PET-OMat-S (machine-learned potential) predicts that Ba4Se3 [R-3m] has a bulk modulus of 24 GPa.

r²SCAN predicts that RuLaGe [I4/mmm] has a bulk modulus of 68 GPa.

r²SCAN predicts that Au2NiSr6 [R-3] has a bulk modulus of 17 GPa.

r²SCAN predicts that Ga5ZnHfP7 [C222] has a bulk modulus of 84 GPa.

r²SCAN predicts that YF3 [Pm-3m] has a bulk modulus of 78 GPa.

PBEsol gives K2ZrTeO6 [Fm-3m] a bulk modulus of 164 GPa.

r²SCAN+U gives Ti23MnO48 [Cm] a bulk modulus of 196 GPa.

r²SCAN+rVV10 gives TiCu2Cs2S4 [P4_2/mcm] a bulk modulus of 40 GPa.

PBEsol predicts that SnAlZn2Ca [F222] (remark: doubtful: it relaxed to a cell whose proportions differ from the given one's by over 8%) has a bulk modulus of 63 GPa.

r²SCAN predicts that Co2TaYSb2 [Pmn2_1] has a bulk modulus of 126 GPa.

r²SCAN predicts that BiSnAg4 [F-43m] has a bulk modulus of 78 GPa.

r²SCAN predicts that AlPdRuSc [F-43m] has a bulk modulus of 167 GPa.

r²SCAN gives Ga4N3P [Amm2] a bulk modulus of 148 GPa.

r²SCAN gives Rh2LaB2C [I4/mmm] a bulk modulus of 198 GPa.

PET-MAD-S 1.6 (machine-learned potential) predicts that Zn6ZrY5 [Immm] has a bulk modulus of 66 GPa.

r²SCAN predicts that Zr7Y [Fm-3m] has a bulk modulus of 81 GPa.

rVV10 gives AgCuSe4O10 [P-1] a bulk modulus of 27 GPa.

r²SCAN+rVV10 predicts that BiAu2K4Sb [Amm2] has a bulk modulus of 20 GPa.

r²SCAN gives In2RhBa2 [C2/m] a bulk modulus of 32 GPa.

r²SCAN+rVV10 gives BiBa2Sb2 [Immm] a bulk modulus of 40 GPa.

r²SCAN gives PbCdUO6 [Cmmm] a bulk modulus of 132 GPa.

r²SCAN+U+rVV10 gives Fe3TeI5 [Cm] a bulk modulus of 21 GPa.

PBEsol predicts that Ni9Pb2Ge [P-3m1] has a bulk modulus of 180 GPa.

r²SCAN gives MnZr4S8 [F-43m] a bulk modulus of 60 GPa.